DFT results

| Crystal | Symmetry | Theory | Remark | Net moment per formula unit [μB] |
|---|---|---|---|---|
| VGaF₃ | Pm3̄m, cubic | HSE06 hybrid DFT | - | 0.00 |
| NiFe | C2/m, monoclinic | DFT (PBEsol) | - | 3.14 |
| CuPd2F6 | P42/mnm | r2SCAN meta-GGA | the magnetic order is undecided | 0.00 |
| LiMg5B10C2 | Amm2 | r2SCAN meta-GGA | - | 0.00 |
| Ce7Rh3 | P63mc | r2SCAN meta-GGA | - | 7.97 |
| Rb₂SrBeH₆ | P2₁, monoclinic | r2SCAN meta-GGA | - | 0.00 |
| Mn₂TiO₅ | Cc, monoclinic | r2SCAN+U | - | 8.0 |
| Sr₂Ni₉B | P6/mmm, hexagonal | r2SCAN meta-GGA | the magnetic order is undecided | 3.10 |
| FeCrO₃ | R3c, rhombohedral | HSE06 hybrid DFT | - | 0.00 |
| Sc₂TaCu₂P₄ | P3̄m1, trigonal | r2SCAN meta-GGA | - | 0.00 |
| PtSb₂S₄ | Pnma, orthorhombic | r2SCAN+rVV10 | - | 0.00 |
| Mo5CrN6 | C2/m | HSE06 hybrid DFT | another spin order may be lower | 4.10 |
| GaNb₃O₉ | C2/c, monoclinic | r2SCAN meta-GGA | - | 0.00 |
| CaLaNi4Pt6 | P6/mmm | r2SCAN meta-GGA | - | 0.05 |
| LuIr₃ | Pm3̄m, cubic | DFT (PBE) | - | 0.00 |
| XeF₄ | P2₁/c, monoclinic | r2SCAN+D4 | - | 0.00 |
| NpS₂ | P4/nmm, tetragonal | DFT-LDA | another spin order may be lower | 3.48 |
| Pb₁₂Ti₁₁TcO₃₆ | P4mm, tetragonal | r2SCAN meta-GGA | - | 0.00 |
| MnCuZnAl | P4mm, tetragonal | MS2 | another spin order may be lower | 2.53 |
| Ti₃VMn₂C | P4/mmm, tetragonal | r2SCAN meta-GGA | the magnetic order is undecided | 0.70 |
| La₂₃PdAl₇₂ | P6̄m2, hexagonal | r2SCAN meta-GGA | - | 0.00 |
| Ba2Ca3Mg2 | Cmmm | DFT (PBEsol) | - | 0.00 |
| CeOF₂ | P6₃/mmc, hexagonal | r2SCAN meta-GGA | - | 0.00 |
| Mn₄Fe₂As₃ | Amm2, orthorhombic | DFT (PBE) | - | 13.37 |